Calculated properties

Calculations on tetragonal Y₂CuGa₁₂ (P4/nbm, no. 125) with r2SCAN yield an Y 4d orbital occupancy per atom of 2.1, an Y 4d-band center vs. EF (occupied states) of -2.79 eV, a Cu 3d orbital occupancy per atom of 9.7, a Cu 3d-band center vs. EF (occupied states) of -4.23 eV, a Ga 4s orbital occupancy per atom of 1.0 and a Ga 4s-band center vs. EF (occupied states) of -6.82 eV.
With r2SCAN+rVV10, we obtain for cubic BaRhSb (P2₁3, no. 198) a Sb 5p orbital occupancy per atom of 3.8 and a Sb 5p-band center vs. EF (occupied states) of -2.97 eV.
With r2SCAN+rVV10, we obtain for monoclinic ScZrTe₄ (P2/m, no. 10) a Sc 3d orbital occupancy per atom of 1.8, a Sc 3d-band center vs. EF (occupied states) of -1.69 eV, a Zr 4d orbital occupancy per atom of 2.9, a Te 5s orbital occupancy per atom of 1.8, a Te 5s-band center vs. EF (occupied states) of -10.42 eV and a Te 5p orbital occupancy per atom of 4.4.
With r2SCAN+rVV10, we obtain for triclinic C₈H₈N₂OS (P-1, no. 2) a N 2p orbital occupancy per atom of 3.3, a mean energy of the filled nitrogen 2p states measured from the valence band edge of -6.57 eV, a S 3p orbital occupancy per atom of 4.4 and a mean energy of the filled sulfur 3p states measured from the valence band edge of -1.96 eV.
With r2SCAN, we obtain for tetragonal Hf₂CoIr₂CuGa₂ (P-4m2, no. 115) a Cu 3d orbital occupancy per atom of 9.7, a Cu 3d-band center vs. EF (occupied states) of -3.56 eV, a Ga 4s orbital occupancy per atom of 1.1, a Ga 4s-band center vs. EF (occupied states) of -7.65 eV, a Ga 4p orbital occupancy per atom of 2.5 and a Ga 4p-band center vs. EF (occupied states) of -3.86 eV.
With r2SCAN, we obtain for monoclinic Na₄PdU₃N₈ (C2/m, no. 12) a Pd 4d orbital occupancy per atom of 8.8, a mean energy of the filled palladium 4d states measured from the valence band edge of -2.31 eV, a U 6d orbital occupancy per atom of 2.0, a mean energy of the filled uranium 6d states measured from the valence band edge of -3.54 eV, a U 5f orbital occupancy per atom of 2.6 and a mean energy of the filled uranium 5f states measured from the valence band edge of -2.00 eV.
With r2SCAN, we obtain for tetragonal Ca₂Pt₄GaSi₃ (P-4m2, no. 115) a Pt 5d orbital occupancy per atom of 9.1, a Pt 5d-band center vs. EF (occupied states) of -4.22 eV, a Ga 4s orbital occupancy per atom of 1.3, a Ga 4s-band center vs. EF (occupied states) of -7.02 eV, a Ga 4p orbital occupancy per atom of 2.4 and a Ga 4p-band center vs. EF (occupied states) of -3.86 eV.
Calculations on triclinic AmSe₂At₂ (P-1, no. 2) with r2SCAN+rVV10 yield an Am 6d orbital occupancy per atom of 2.1, an Am 5f orbital occupancy per atom of 6.5, an Am 5f-band center vs. EF (occupied states) of -0.84 eV, a Se 4p orbital occupancy per atom of 4.1, a Se 4p-band center vs. EF (occupied states) of -2.76 eV and an At 6p orbital occupancy per atom of 5.1.
With r2SCAN+rVV10, we obtain for orthorhombic Cs₂PtSb₂ (Cmcm, no. 63) a Cs 5p orbital occupancy per atom of 6.0, a mean energy of the filled cesium 5p states measured from the valence band edge of -9.35 eV, a Pt 5d orbital occupancy per atom of 9.2, a mean energy of the filled platinum 5d states measured from the valence band edge of -2.08 eV, a Sb 5s orbital occupancy per atom of 1.7 and a mean energy of the filled antimony 5s states measured from the valence band edge of -8.62 eV.
Calculations on orthorhombic Ba₂Ge₂Bi (Cmmm, no. 65) with r2SCAN+rVV10 yield a Ba 5p orbital occupancy per atom of 6.0, a Ba 5p-band center vs. EF (occupied states) of -13.75 eV, a Ge 4s orbital occupancy per atom of 1.6, a Ge 4s-band center vs. EF (occupied states) of -8.18 eV, a Ge 4p orbital occupancy per atom of 3.2 and a Bi 6s orbital occupancy per atom of 1.8.
Calculations on monoclinic BaSr₄Ag (P2₁/m, no. 11) with r2SCAN yield a Ba 5p orbital occupancy per atom of 6.0, a Ba 5p-band center vs. EF (occupied states) of -14.95 eV, an Ag 4d orbital occupancy per atom of 9.9 and an Ag 4d-band center vs. EF (occupied states) of -5.05 eV.
With r2SCAN, we obtain for tetragonal Y₂NiIrB₂N₂ (P-4m2, no. 115) a B 2p orbital occupancy per atom of 2.3, a B 2p-band center vs. EF (occupied states) of -5.27 eV, a N 2p orbital occupancy per atom of 4.1 and a N 2p-band center vs. EF (occupied states) of -4.83 eV.
With r2SCAN+rVV10, we obtain for tetragonal ZnInAlTe₄ (I-4, no. 82) a Zn 3d orbital occupancy per atom of 10, a mean energy of the filled zinc 3d states measured from the valence band edge of -6.86 eV, an In 5s orbital occupancy per atom of 1.1, a mean energy of the filled indium 5s states measured from the valence band edge of -5.96 eV, an In 5p orbital occupancy per atom of 1.8 and an Al 3p orbital occupancy per atom of 1.8.
Calculations on triclinic Mn₂CuZn₉ (P-1, no. 2) with r2SCAN yield a Mn 3d orbital occupancy per atom of 5.8, a Mn 3d-band center vs. EF (occupied states) of -2.85 eV, a Cu 3d orbital occupancy per atom of 9.8, a Cu 3d-band center vs. EF (occupied states) of -3.40 eV, a Zn 3d orbital occupancy per atom of 10 and a Zn 3d-band center vs. EF (occupied states) of -7.84 eV.
With r2SCAN, we obtain for monoclinic PdAu₂Ge₄ (P2/m, no. 10) a Ge 4p orbital occupancy per atom of 2.6 and a Ge 4p-band center vs. EF (occupied states) of -3.68 eV.
With r2SCAN+rVV10, we obtain for tetragonal Ba₂Au₃ZnSb₄ (P-4m2, no. 115) a Sb 5s orbital occupancy per atom of 1.8, a Sb 5s-band center vs. EF (occupied states) of -9.61 eV, a Sb 5p orbital occupancy per atom of 4.0 and a Sb 5p-band center vs. EF (occupied states) of -3.28 eV.
With r2SCAN+rVV10, we obtain for triclinic C₁₂H₁₀Cu₃I₃N₆ (P-1, no. 2) a Cu 3d orbital occupancy per atom of 9.8, a mean energy of the filled copper 3d states measured from the valence band edge of -1.25 eV, a C 2p orbital occupancy per atom of 2.4, a mean energy of the filled carbon 2p states measured from the valence band edge of -6.30 eV, a N 2p orbital occupancy per atom of 3.2 and a mean energy of the filled nitrogen 2p states measured from the valence band edge of -6.25 eV.
With r2SCAN+rVV10, we obtain for Cs2Zn3GeAs4 (C222) a Cs 5p orbital occupancy per atom of 6.0, a Cs 5p-band center vs. EF (occupied states) of -9.24 eV, a Zn 3d orbital occupancy per atom of 10, a Zn 3d-band center vs. EF (occupied states) of -7.21 eV, a Ge 4s orbital occupancy per atom of 1.3 and a Ge 4s-band center vs. EF (occupied states) of -9.57 eV.
Calculations on tetragonal Cs₃OsCl₇ (P4/mbm, no. 127) with r2SCAN+rVV10 yield a Cs 5p orbital occupancy per atom of 6.0, a mean energy of the filled cesium 5p states measured from the valence band edge of -7.44 eV, an Os 5d orbital occupancy per atom of 6.0, a mean energy of the filled osmium 5d states measured from the valence band edge of -3.54 eV, a Cl 3p orbital occupancy per atom of 5.5 and a mean energy of the filled chlorine 3p states measured from the valence band edge of -2.90 eV.
With r2SCAN+rVV10, we obtain for CaTeO3 (Pca21) a Te 5s orbital occupancy per atom of 1.3, a mean energy of the filled tellurium 5s states measured from the valence band edge of -7.71 eV, a Te 5p orbital occupancy per atom of 1.9, a mean energy of the filled tellurium 5p states measured from the valence band edge of -3.87 eV, an O 2p orbital occupancy per atom of 5.1 and a mean energy of the filled oxygen 2p states measured from the valence band edge of -2.16 eV.
With r2SCAN+rVV10, we obtain for triclinic C₁₅H₁₃Cl₃LuN₃O (P-1, no. 2) a Lu 4f orbital occupancy per atom of 14, a mean energy of the filled lutetium 4f states measured from the valence band edge of -2.45 eV, a C 2p orbital occupancy per atom of 2.8, a mean energy of the filled carbon 2p states measured from the valence band edge of -4.85 eV, an O 2p orbital occupancy per atom of 5.0 and a mean energy of the filled oxygen 2p states measured from the valence band edge of -4.68 eV.
With r2SCAN, we obtain for BaZn5Ga7 (Imm2) a Ba 5p orbital occupancy per atom of 5.9, a Ba 5p-band center vs. EF (occupied states) of -13.74 eV, a Zn 3d orbital occupancy per atom of 10, a Zn 3d-band center vs. EF (occupied states) of -7.93 eV, a Ga 4s orbital occupancy per atom of 1.4 and a Ga 4s-band center vs. EF (occupied states) of -5.88 eV.
Calculations on Y4GaCBi (Cmcm) with r2SCAN yield an Y 4d orbital occupancy per atom of 1.9, a Ga 4s orbital occupancy per atom of 1.3, a Ga 4s-band center vs. EF (occupied states) of -6.02 eV, a Ga 4p orbital occupancy per atom of 2.7, a Ga 4p-band center vs. EF (occupied states) of -1.25 eV and a C 2p orbital occupancy per atom of 3.3.
Calculations on cubic MgNbOsGa (F-43m, no. 216) with r2SCAN yield a Ga 4p orbital occupancy per atom of 2.8 and a mean energy of the filled gallium 4p states measured from the valence band edge of -3.38 eV.